Computed values

PbFCl-type SrClF, F_i defect / hybrid DFT (HSE06) / (+/-) transition level above the valence band: 1.95 eV / (+/-) transition level below the conduction band: 5.41 eV